Computed values

At the r2SCAN+D3(BJ) level, C31H16Br2N9 in P-1 shows a largest H–ligand distance in the first coordination shell of 1.090 angstrom.

At the HSE06+D3 level, C4H20B4Cl2N2O6 in P-1 (+2.4% uniaxial strain along [010]) shows a largest H–ligand distance in the first coordination shell of 1.088 angstrom.